First-principles data

- intermetallic La6Ir2In (C2/m, #12): DFT-r2SCAN electronic density of states at the Fermi level N(EF) 0.72 per eV per atom
- intermetallic NiRuIr (Imm2, #44): DFT-r2SCAN electronic density of states at the Fermi level N(EF) 0.86 per eV per atom
- intermetallic HfAuIn2 (P4/mmm, #123): DFT-r2SCAN electronic density of states at the Fermi level N(EF) 0.37 per eV per atom
- niobium sulfide (Nb3S5) (P1, #1): DFT-r2SCAN electronic density of states at the Fermi level N(EF) 0.057 per eV per atom